Formula	Space group	Functional	Refractive index at long wavelengths	Electronic permittivity	Refractive index at 589 nm	Birefringence at long wavelengths	Birefringence at 589 nm	Abbe number
monoclinic Tl2TiTe3O12	C2, No. 5	r2SCAN shifted to the HSE06 gap	2.03	4.13	2.09	0.068	0.081	24